Q: What does r2SCAN+rVV10 give for zirconium pentatelluride (ZrTe5) in Cmcm, orthorhombic?
A: The average volume per atom is 34 Å³ per atom.